At the r2SCAN+U level, monoclinic WCoCa2O6 (C2/m) shows an unsigned quadrupole coupling constant (QCC) of Co of 106 MHz, a frequency of the uppermost Co NQR line of 22.6 MHz, a W-site Vzz of 5.29 ×10²¹ V/m² and an asymmetry parameter of the electric field gradient at W of 0.86.

At the r2SCAN meta-GGA level, rhombohedral Ag3Mg2Sc2 (R-3m) shows an unsigned quadrupole coupling constant (QCC) of Mg of 4.60 MHz and a frequency of the uppermost Mg NQR line of 1.38 MHz.

At the r2SCAN+rVV10 level, defect stannite zinc indium selenide shows an unsigned quadrupole coupling constant (QCC) of In of 21.7 MHz, a frequency of the uppermost In NQR line of 3.62 MHz, a Se-site Vzz of -17.5 ×10²¹ V/m² and an asymmetry parameter of the electric field gradient at Se of 0.37.

According to r2SCAN meta-GGA, apatite-type barium arsenate chloride has an unsigned quadrupole coupling constant (QCC) of Cl of 4.98 MHz and a frequency of the uppermost Cl NQR line of 2.49 MHz.

According to r2SCAN+rVV10, rhombohedral TlCsIBr (R3m) has an unsigned quadrupole coupling constant (QCC) of Br of 0.555 MHz and a frequency of the uppermost Br NQR line of 0.278 MHz.

According to r2SCAN+rVV10, monoclinic Sr2NaSbBr8 (P2/m) has an unsigned quadrupole coupling constant (QCC) of Sr of 12.0 MHz, a frequency of the uppermost Sr NQR line of 1.92 MHz, a Sb-site Vzz of 6.04 ×10²¹ V/m², an asymmetry parameter of the electric field gradient at Sb of 0.02, an unsigned quadrupole coupling constant (QCC) of Sb of 79.3 MHz and a frequency of the uppermost Sb NQR line of 23.8 MHz.

According to r2SCAN meta-GGA, tetragonal Ga2ZnCoCa (P4/mmm) has an unsigned quadrupole coupling constant (QCC) of Co of 16.7 MHz, a frequency of the uppermost Co NQR line of 3.58 MHz, a Zn-site Vzz of -10.9 ×10²¹ V/m², an asymmetry parameter of the electric field gradient at Zn of 0.00, an unsigned quadrupole coupling constant (QCC) of Zn of 32.2 MHz and a frequency of the uppermost Zn NQR line of 9.65 MHz.

At the r2SCAN meta-GGA level, ScMgSn4 (I4/mcm) shows an unsigned quadrupole coupling constant (QCC) of Mg of 2.07 MHz, a frequency of the uppermost Mg NQR line of 0.621 MHz, a Sn-site Vzz of 11.6 ×10²¹ V/m² and an asymmetry parameter of the electric field gradient at Sn of 0.12.

According to r2SCAN meta-GGA, PdCu3Zn4 (I4/mmm) has an unsigned quadrupole coupling constant (QCC) of Zn of 4.49 MHz and a frequency of the uppermost Zn NQR line of 1.34 MHz.

According to r2SCAN+U+rVV10, CoTiI6 (C2/m) has an unsigned quadrupole coupling constant (QCC) of Ti of 2.54 MHz and a frequency of the uppermost Ti NQR line of 0.487 MHz.

According to r2SCAN+rVV10, monoclinic Ga2BaI8 (C2/m) has an unsigned quadrupole coupling constant (QCC) of Ga of 8.21 MHz and a frequency of the uppermost Ga NQR line of 4.70 MHz.

At the r2SCAN meta-GGA level, orthorhombic Ir4RuNi (Pmmm) shows an unsigned quadrupole coupling constant (QCC) of Ru of 26.0 MHz and a frequency of the uppermost Ru NQR line of 7.63 MHz.

At the r2SCAN+rVV10 level, monoclinic AgCeIBr4 (C2/m) shows an unsigned quadrupole coupling constant (QCC) of I of 315 MHz and a frequency of the uppermost I NQR line of 93.8 MHz.

According to r2SCAN meta-GGA, rhombohedral Sr7ZrB6O18 (R-3) has an unsigned quadrupole coupling constant (QCC) of B of 2.60 MHz and a frequency of the uppermost B NQR line of 1.33 MHz.

At the r2SCAN meta-GGA level, pyrochlore Ru2Lu2O7 shows an unsigned quadrupole coupling constant (QCC) of Ru of 165 MHz and a frequency of the uppermost Ru NQR line of 49.5 MHz.

At the r2SCAN meta-GGA level, monoclinic VNiSe2 (P2_1/m) shows an unsigned quadrupole coupling constant (QCC) of V of 2.15 MHz and a frequency of the uppermost V NQR line of 0.443 MHz.

According to r2SCAN meta-GGA, BaPdAu (P-6m2) has an unsigned quadrupole coupling constant (QCC) of Pd of 127 MHz and a frequency of the uppermost Pd NQR line of 38.1 MHz.

According to r2SCAN meta-GGA, tetragonal AuMnLaGe2 (I-4m2) has an unsigned quadrupole coupling constant (QCC) of Mn of 16.8 MHz, a frequency of the uppermost Mn NQR line of 5.04 MHz, a Ge-site Vzz of -9.63 ×10²¹ V/m², an asymmetry parameter of the electric field gradient at Ge of 0.77, an unsigned quadrupole coupling constant (QCC) of Ge of 45.6 MHz and a frequency of the uppermost Ge NQR line of 7.23 MHz.

At the r2SCAN meta-GGA level, rhombohedral PdV2C (R-3m) shows an unsigned quadrupole coupling constant (QCC) of Pd of 69.3 MHz, a frequency of the uppermost Pd NQR line of 20.8 MHz, a C-site Vzz of 0.10 ×10²¹ V/m² and an asymmetry parameter of the electric field gradient at C of 0.00.

At the r2SCAN meta-GGA level, Ir2VIn (P4/mmm) shows an unsigned quadrupole coupling constant (QCC) of In of 102 MHz and a frequency of the uppermost In NQR line of 17.1 MHz.

At the r2SCAN meta-GGA level, trigonal AgCu2CaAs2 (P-3m1) shows an unsigned quadrupole coupling constant (QCC) of Cu of 12.6 MHz, a frequency of the uppermost Cu NQR line of 6.31 MHz, an Ag-site Vzz of -0.51 ×10²¹ V/m², an asymmetry parameter of the electric field gradient at Ag of 0.00, an As-site Vzz of -3.09 ×10²¹ V/m² and an asymmetry parameter of the electric field gradient at As of 0.00.

At the r2SCAN+rVV10 level, monoclinic SnRbCsSe3 (C2/m) shows an unsigned quadrupole coupling constant (QCC) of Rb of 5.12 MHz, a frequency of the uppermost Rb NQR line of 2.85 MHz, a Sn-site Vzz of -12.9 ×10²¹ V/m² and an asymmetry parameter of the electric field gradient at Sn of 0.82.

At the r2SCAN+rVV10 level, monoclinic HfCe2Cs2Se6 (C2/m) shows an unsigned quadrupole coupling constant (QCC) of Hf of 126 MHz and a frequency of the uppermost Hf NQR line of 25.5 MHz.

According to r2SCAN+U+rVV10, monoclinic CrInI6 (C2) has an unsigned quadrupole coupling constant (QCC) of Cr of 1.13 MHz and a frequency of the uppermost Cr NQR line of 0.573 MHz.

At the r2SCAN meta-GGA level, tetragonal Ir4NiLa2As3 (P-4m2) shows an unsigned quadrupole coupling constant (QCC) of Ni of 3.78 MHz and a frequency of the uppermost Ni NQR line of 1.89 MHz.

At the r2SCAN+rVV10 level, trigonal CrMn2Te6 (P-31m) shows an unsigned quadrupole coupling constant (QCC) of Cr of 2.34 MHz, a frequency of the uppermost Cr NQR line of 1.17 MHz, a Te-site Vzz of -13.9 ×10²¹ V/m² and an asymmetry parameter of the electric field gradient at Te of 0.54.

At the r2SCAN meta-GGA level, Ba3SrTa2O9 (P63/mmc) shows an unsigned quadrupole coupling constant (QCC) of Ta of 1093 MHz and a frequency of the uppermost Ta NQR line of 234 MHz.

According to r2SCAN meta-GGA, tetragonal Sn4AlAu3Ba2 (P-4m2) has an unsigned quadrupole coupling constant (QCC) of Al of 6.65 MHz and a frequency of the uppermost Al NQR line of 2.00 MHz.

At the r2SCAN meta-GGA level, rhombohedral ZnCuP (R3m) shows an unsigned quadrupole coupling constant (QCC) of Zn of 10.2 MHz, a frequency of the uppermost Zn NQR line of 3.06 MHz, a P-site Vzz of 0.24 ×10²¹ V/m² and an asymmetry parameter of the electric field gradient at P of 0.03.

At the r2SCAN meta-GGA level, tetragonal Al2CuIr2MnTi2 (P-4m2) shows an unsigned quadrupole coupling constant (QCC) of Mn of 12.6 MHz, a frequency of the uppermost Mn NQR line of 3.79 MHz, an Al-site Vzz of -0.74 ×10²¹ V/m², an asymmetry parameter of the electric field gradient at Al of 0.57, an unsigned quadrupole coupling constant (QCC) of Al of 2.64 MHz and a frequency of the uppermost Al NQR line of 0.749 MHz.

At the r2SCAN+rVV10 level, monoclinic Rb4H2IBr (P2/m) shows an unsigned quadrupole coupling constant (QCC) of Br of 29.5 MHz and a frequency of the uppermost Br NQR line of 14.9 MHz.

According to r2SCAN+U, NaCuPd2F8 (C2/m) has an unsigned quadrupole coupling constant (QCC) of Cu of 148 MHz and a frequency of the uppermost Cu NQR line of 74.3 MHz.